DFT results

Within r²SCAN, ZrRhAs (Pnma) is found to have a volume of the unit cell of 198.1 Å³, a number of atoms in the cell of 12 and a volume per atom of 16.51 Å³.

Within PBEsol, SnTe<sub>2</sub> (P-3m1) is found to have a volume of the unit cell (3 atoms) of 90.44 Å³.

MnRh (Pm-3m) was studied in HSE06, where its volume of the unit cell equals 29.36 Å³ and its number of formula units Z equals 1.

Within Stillinger-Weber (force field), HgZnSe<sub>2</sub> (P3m1) is found to have a volume of the unit cell of 101.1 Å³ and a number of formula units Z of 1.

Within PBE, MnP-type PtSi is found to have a volume of the unit cell of 122.7 Å³ and a number of atoms in the cell of 8.

CrB-type MnB was studied in r²SCAN, where its volume of the unit cell equals 66.72 Å³ and its number of formula units Z equals 4.

Yb<sub>6</sub>O<sub>6</sub>Se<sub>2</sub>S (P-31m) was studied in PBEsol, where its volume of the unit cell (15 atoms) equals 233.9 Å³.

TiHfCN (R3m) was studied in PBE, where its volume of the unit cell (hexagonal axes) equals 132.9 Å³ and its number of formula units Z equals 3.